First-principles data

InAg5F8 (#12) by DFT (PBEsol) → cell volume V (Z = 2) 434.7 Å³
TiPtS2Se2 (P-3m1) by r2SCAN+D3(BJ) → unit cell volume 243.7 Å³, number of formula units Z 2, volume per atom 20.31 Å³